Formula & Space group & Case & Theory & Vacuum work function [eV] \\
\hline
(100)-oriented SrSi$_6$ surface & No. 63 & SrSi$_6$-terminated, with SrSi$_6$ beneath & r²SCAN & 3.81 \\
(100)-oriented L21 UAu$_2$In surface & - & UIn-terminated, with 2 Au beneath & r²SCAN & 3.39 \\
(0001)-oriented YZr$_3$ surface & No. 194 & film 10.4 angstroms in thickness & GGA-PBEsol & 3.82 \\
(001)-oriented HoNiIn$_5$ surface & No. 123 & spin-paired calculation & r2SCAN+rVV10 & 4.24 \\
LuB2C2 & P4/mbm & (001) surface, ending in B2C2 over Lu & r²SCAN & 5.45 \\
(010)-oriented Hf$_2$Cu$_2$Ga$_3$ surface & No. 63 & - & r²SCAN & 4.45 \\
(100)-oriented V$_5$Mo surface & No. 12 & film 11.0 angstroms in thickness & HSE & 3.89 \\
(001)-oriented Ti$_6$In$_2$N surface & No. 123 & terminated by 2 Ti, with TiIn beneath & r²SCAN & 4.00 \\
(100)-oriented YNi$_2$Sb$_2$ surface & No. 129 & film 6.5 angstroms in thickness & r²SCAN & 4.17 \\
ZrNi4In & F-43m & (110) surface, ending in half a plane of Ni over ZrNi2In & r²SCAN & 4.27 \\
(100)-oriented Rb$_2$NaHgF$_6$ surface & No. 87 & film 12.3 angstroms in thickness & GGA-PBEsol & 7.10 \\
(10$\bar{1}$0)-oriented ZrRhGa surface & No. 189 & terminated by a half-occupied layer of Ga, with ZrRhGa beneath & r²SCAN & 4.28 \\